First-principles data

r2SCAN+rVV10 with HSE06 band edges gives a CuBSe₂(101) [I-42d]/ScAl₃N₄(010) [Cm] [wurtzite (11-20)] junction a valence offset (film less substrate) of 2.01 eV and a conduction offset (film less substrate) of -0.68 eV.
r2SCAN meta-GGA predicts that Ti₄C (P2₁/m, #11) has a density of 4.51 g/cm³, an energy above competing phases of 80 meV/atom, a cohesive energy of 5.64 eV/atom and a states at Fermi level of 0.83 per eV per atom.
r2SCAN meta-GGA predicts that MgIrAgIn (F-43m) has a lattice constant a of 6.481 Å.
r2SCAN meta-GGA gives 121Sb Mössbauer spectroscopy of LaNiSb (I4₁md, #109) an isomer shift against InSb (Sb) of 2.17 mm/s, a quadrupole coupling (Sb) of 0.90 mm/s, a field gradient Vzz (Sb) of -2.04 ×10²¹ V/m² and a field gradient's asymmetry (Sb) of 0.47.
r2SCAN+rVV10 predicts that Y7Cu2Te2 (Imm2) has a shear modulus of 32 GPa and a Young's modulus of 82 GPa.
r2SCAN+rVV10 gives NiPS3 (R-3) a calculated layer band gap of 1.69 eV and a calculated layer least direct gap of 1.75 eV.
r2SCAN+U predicts that a disordered solid solution of Ni₀.₂₅Mg₀.₇₅O (Fm-3m, #225) has a mean nearest neighbour distances (Ni–O) of 2.10 Å and a mean nearest neighbour distances (Mg–O) of 2.10 Å.
r2SCAN meta-GGA gives V6GaSn (Pm-3) a net magnetic moment of 0.00 μB per atom.
PET-OMat-S+D3(BJ) (machine-learned potential) gives In2B3N5 (I-4m2) a lowest optical phonon at the zone centre (negative if imaginary) of 32.39 cm⁻¹.
r2SCAN+rVV10 gives CaAgBiTe₃ (P2₁/m, #11) a shear modulus of 13.7 GPa, a Young's modulus of 36.7 GPa, a Poisson ratio of 0.34, a density of 6.67 g/cm³, a hydrostatic bulk modulus of 37.8 GPa and a universal anisotropy index of 3.4.
r2SCAN meta-GGA gives Sc₄PS₃ (I4/mmm, #139) a volume of 18.0 Å³ per atom.
r2SCAN meta-GGA predicts that ErFe₂Si₂ (I4/mmm, #139) has a formation energy of -0.59 eV per atom.
r2SCAN meta-GGA gives Cs₂MgGeO₄ (Pc, #7) a formation energy of -2.17 eV per atom.
HSE06 hybrid DFT gives BaCuIO₆ (P312, #149) a calculated band gap of 2.83 eV.
r2SCAN meta-GGA predicts that Rb₂Li₂CeO₄ (C2/m, #12) has a hole mass (normal to the bc plane) of 3.1 m_e, a hole mass (along b) of 9.1 m_e and a hole mass (along c) of 14 m_e.
r2SCAN+rVV10 predicts that ScGeTe₃ (P2₁/m, #11) has a shear modulus of 10.4 GPa, a Young's modulus of 28.0 GPa, a Poisson ratio of 0.35, a density of 5.60 g/cm³, a hydrostatic bulk modulus of 28.8 GPa and a universal anisotropy index of 5.6.
r2SCAN shifted to the HSE06 gap gives BiCo₂GaS₆ (P2₁/m, #11) a refractive index at long wavelengths of 3.38, an electronic permittivity of 11.5, a refractive index at 589 nm of 4.48, a birefringence at long wavelengths of 0.260, a birefringence at 589 nm of 0.902 and an onset of direct absorption at 1 per μm of 1.68 eV.
r2SCAN+rVV10 with HSE06 band edges predicts that nitrogen on the sulfur site in Rb₃Ac₂BiS₆ (C2/m, #12) (Wyckoff position 8j (0.23, 0.34, 0.71)) has a zero phonon line (electron capture at charge 0) of 2.82 eV, a relaxation energy (electron capture at charge 0) of 0.76 eV, a mean phonon energy (electron capture at charge 0) of 21 meV, a lower bound on the Huang Rhys factor (electron capture at charge 0) of 35.5, a classical barrier to nonradiative capture (electron capture at charge 0) of 1.39 eV and an emission peak if radiative (electron capture at charge 0) of 2.06 eV.
r2SCAN meta-GGA gives Zr₂Zn₃Al₃ (Pmmm, #47) (remark: metallic, and in good metals electrons carry most of the heat) a bulk over shear modulus of 1.33, a longitudinal sound speed of 6.21 km/s, a transverse sound speed of 3.80 km/s, a mean sound speed of 4.20 km/s, a Debye temperature of 490 K and a minimum lattice thermal conductivity of 1.2 W/(m K).
r2SCAN+rVV10 gives the Co₂Si(100) [Pnma]/Bi₂O₂Se(112) [I4/mmm] interface a shortest distance across of 1.88 Å.
HSE06 hybrid DFT gives N on O's site next to a vacancy of In in InGaZnO4 (P2/m) (an ordered alloy) (remark: N_O–v_In(+2) may not be converged) a net spin moment (charge +2) of 0 μB.
HSE06 + SOC predicts that the Al₀.₇₅Ga₀.₂₅As/GaP₀.₆₈₇₅Sb₀.₃₁₂₅ interface on a (001) GaAs substrate has a hole barrier from the first layer into the second of -0.594 eV, a calculated first layer's gap of 1.961 eV and a calculated second layer's gap of 1.456 eV.
HSE06 hybrid DFT gives a disordered solid solution of Cu₂HgSiSe₁.₅S₂.₅ (Pmn2₁, #31) a calculated gap bowing of 0.02 eV.
r2SCAN meta-GGA gives TmAsS (Pnma, #62) a mean on site force constant (Tm) of 126 N/m, a mean on site force constant (As) of 114 N/m and a mean on site force constant (S) of 127 N/m.